DFT results

## Zn2GeO4 (P4122)
r²SCAN results
molar heat capacity at constant volume at 50 K: 16.1 J/(mol K)
molar heat capacity at constant volume at 100 K: 50.4 J/(mol K)
molar heat capacity at constant volume at 200 K: 102.9 J/(mol K)
molar heat capacity at constant volume at 298 K: 131.6 J/(mol K)
molar heat capacity at constant volume at 600 K: 161.7 J/(mol K)
molar heat capacity at constant volume at 1000 K: 169.4 J/(mol K)
measured: Zn2GeO4 (R-3): heat capacity = 131.86 J/(mol K) (298.15 K)

## orthorhombic GaCl$_2$ (No. 52)
r²SCAN+rVV10 results
isochoric heat capacity (50 K): 1.41 k_B per atom
isochoric heat capacity (100 K): 2.09 k_B per atom
isochoric heat capacity (200 K): 2.63 k_B per atom
isochoric heat capacity (298 K): 2.81 k_B per atom
isochoric heat capacity (600 K): 2.95 k_B per atom
isochoric heat capacity (1000 K): 2.98 k_B per atom

## suredaite (PbSnS$_3$)
r²SCAN+rVV10 results
molar heat capacity at constant volume at 50 K: 39.0 J/(mol K)
molar heat capacity at constant volume at 100 K: 74.5 J/(mol K)
molar heat capacity at constant volume at 200 K: 106.0 J/(mol K)
molar heat capacity at constant volume at 298 K: 115.5 J/(mol K)
molar heat capacity at constant volume at 600 K: 122.5 J/(mol K)
molar heat capacity at constant volume at 1000 K: 124.0 J/(mol K)

## CuMg14AlO16 (Pmmm)
r²SCAN results
molar heat capacity at constant volume at 50 K: 29 J/(mol K)
molar heat capacity at constant volume at 100 K: 150 J/(mol K)
molar heat capacity at constant volume at 200 K: 438 J/(mol K)
molar heat capacity at constant volume at 298 K: 592 J/(mol K)
molar heat capacity at constant volume at 600 K: 736 J/(mol K)
molar heat capacity at constant volume at 1000 K: 774 J/(mol K)

## cubic AgSeF$_6$ (No. 225)
r²SCAN results
molar heat capacity at constant volume at 50 K: 58.4 J/(mol K)
molar heat capacity at constant volume at 100 K: 110.4 J/(mol K)
molar heat capacity at constant volume at 200 K: 160.0 J/(mol K)
molar heat capacity at constant volume at 298 K: 179.2 J/(mol K)
molar heat capacity at constant volume at 600 K: 193.6 J/(mol K)
molar heat capacity at constant volume at 1000 K: 197.6 J/(mol K)

## tetragonal FeAl$_3$ (No. 136)
r²SCAN results
molar heat capacity at constant volume at 50 K: 9.2 J/(mol K)
molar heat capacity at constant volume at 100 K: 35.6 J/(mol K)
molar heat capacity at constant volume at 200 K: 71.2 J/(mol K)
molar heat capacity at constant volume at 298 K: 84.8 J/(mol K)
molar heat capacity at constant volume at 600 K: 95.6 J/(mol K)
molar heat capacity at constant volume at 1000 K: 98.4 J/(mol K)

## tetragonal KAg$_2$PS$_4$ (No. 121)
r²SCAN results
molar heat capacity at constant volume at 50 K: 73.6 J/(mol K)
molar heat capacity at constant volume at 100 K: 120.8 J/(mol K)
molar heat capacity at constant volume at 200 K: 162.4 J/(mol K)
molar heat capacity at constant volume at 298 K: 179.2 J/(mol K)
molar heat capacity at constant volume at 600 K: 193.6 J/(mol K)
molar heat capacity at constant volume at 1000 K: 197.6 J/(mol K)

## trigonal Ca$_{10}$(PO$_4$)$_6$Te (No. 147)
r²SCAN results
molar heat capacity at constant volume at 50 K: 123 J/(mol K)
molar heat capacity at constant volume at 100 K: 332 J/(mol K)
molar heat capacity at constant volume at 200 K: 578 J/(mol K)
molar heat capacity at constant volume at 298 K: 718 J/(mol K)
molar heat capacity at constant volume at 600 K: 906 J/(mol K)
molar heat capacity at constant volume at 1000 K: 976 J/(mol K)

## A7 P
r²SCAN+rVV10 results
molar heat capacity at constant volume at 50 K: 2.3 J/(mol K)
molar heat capacity at constant volume at 100 K: 9.4 J/(mol K)
molar heat capacity at constant volume at 200 K: 18.3 J/(mol K)
molar heat capacity at constant volume at 298 K: 21.6 J/(mol K)
molar heat capacity at constant volume at 600 K: 24.0 J/(mol K)
molar heat capacity at constant volume at 1000 K: 24.6 J/(mol K)
measured: P (α-white, I-43m): heat capacity = 23.84 J/(mol K) (298 K)

## hexagonal Ba$_2$RhNbO$_6$ (No. 194)
r²SCAN results
molar heat capacity at constant volume at 50 K: 40 J/(mol K)
molar heat capacity at constant volume at 100 K: 94 J/(mol K)
molar heat capacity at constant volume at 200 K: 164 J/(mol K)
molar heat capacity at constant volume at 298 K: 199 J/(mol K)
molar heat capacity at constant volume at 600 K: 234 J/(mol K)
molar heat capacity at constant volume at 1000 K: 244 J/(mol K)

## CaFe2Sb2(PO4)6 (R-3)
r²SCAN+U results
molar heat capacity at constant volume at 50 K: 77 J/(mol K)
molar heat capacity at constant volume at 100 K: 217 J/(mol K)
molar heat capacity at constant volume at 200 K: 434 J/(mol K)
molar heat capacity at constant volume at 298 K: 564 J/(mol K)
molar heat capacity at constant volume at 600 K: 749 J/(mol K)
molar heat capacity at constant volume at 1000 K: 822 J/(mol K)

## NaNd2IrO6 (P21/c)
r²SCAN results
molar heat capacity at constant volume at 50 K: 38 J/(mol K)
molar heat capacity at constant volume at 100 K: 90 J/(mol K)
molar heat capacity at constant volume at 200 K: 163 J/(mol K)
molar heat capacity at constant volume at 298 K: 199 J/(mol K)
molar heat capacity at constant volume at 600 K: 234 J/(mol K)
molar heat capacity at constant volume at 1000 K: 244 J/(mol K)

## monoclinic Na$_2$Cd$_3$Br$_8$ (No. 12)
r²SCAN+rVV10 results
molar heat capacity at constant volume at 50 K: 168 J/(mol K)
molar heat capacity at constant volume at 100 K: 263 J/(mol K)
molar heat capacity at constant volume at 200 K: 307 J/(mol K)
molar heat capacity at constant volume at 298 K: 316 J/(mol K)
molar heat capacity at constant volume at 600 K: 322 J/(mol K)
molar heat capacity at constant volume at 1000 K: 324 J/(mol K)

## ZnBe2Te3 (Cc)
r²SCAN results
molar heat capacity at constant volume at 50 K: 45.0 J/(mol K)
molar heat capacity at constant volume at 100 K: 81.0 J/(mol K)
molar heat capacity at constant volume at 200 K: 116.4 J/(mol K)
molar heat capacity at constant volume at 298 K: 131.4 J/(mol K)
molar heat capacity at constant volume at 600 K: 144.6 J/(mol K)
molar heat capacity at constant volume at 1000 K: 147.6 J/(mol K)

## monoclinic Cu$_2$Ga$_2$TeSe$_3$ (No. 5)
r²SCAN results
molar heat capacity at constant volume at 50 K: 70.4 J/(mol K)
molar heat capacity at constant volume at 100 K: 136.0 J/(mol K)
molar heat capacity at constant volume at 200 K: 179.2 J/(mol K)
molar heat capacity at constant volume at 298 K: 189.6 J/(mol K)
molar heat capacity at constant volume at 600 K: 196.8 J/(mol K)
molar heat capacity at constant volume at 1000 K: 198.4 J/(mol K)

## Li2AgSbS4 (I-4)
r²SCAN results
molar heat capacity at constant volume at 50 K: 53.6 J/(mol K)
molar heat capacity at constant volume at 100 K: 100.8 J/(mol K)
molar heat capacity at constant volume at 200 K: 157.6 J/(mol K)
molar heat capacity at constant volume at 298 K: 177.6 J/(mol K)
molar heat capacity at constant volume at 600 K: 193.6 J/(mol K)
molar heat capacity at constant volume at 1000 K: 197.6 J/(mol K)